First-principles data

Task: estimate the DFT-PBEsol result for BaSn3Te4 (Cmmm).
Answer: volume 34.0 Å³ per atom

Q: What does DFT-r2SCAN give for Ti3Pt3Al2 (P63/mcm)?
A: The volume is 15.8 Å³ per atom.